DFT results

[r2SCAN meta-GGA] monoclinic CoPt₂Ni₈ (space group C2/m, No. 12) (remark: another spin order may be lower): total spin moment = 8.42 μB per formula unit
[GGA-PBEsol] MnCu4In (space group P63mc): total spin moment = 4.18 μB per formula unit
[rSCAN] orthorhombic FeCoPtNi (space group Pmmm, No. 47): total spin moment = 5.95 μB per formula unit
[r2SCAN meta-GGA] tetragonal ZrGeSb (space group P4/nmm, No. 129): total spin moment = 0.00 μB per formula unit
[r2SCAN meta-GGA] trigonal IrPt₃Sn₄ (space group P3̄m1, No. 164): total spin moment = 0.00 μB per formula unit
[r2SCAN meta-GGA] UAsS (space group I4/mmm): total spin moment = 2.66 μB per formula unit
[GGA-PBE] tetragonal AgAlMn₂O₆ (space group P4/mmm, No. 123) (remark: another spin order may be lower): total spin moment = 6.0 μB per formula unit
[r²SCAN+U] rhombohedral TlBi₂CrO₆ (space group R3, No. 146): total spin moment = 3.0 μB per formula unit